Calculated properties

BEEF-vdW gives Ba2AuAg3Pb4 (P-4m2, #115) a unit cell volume (10 atoms) of 309.4 Å³.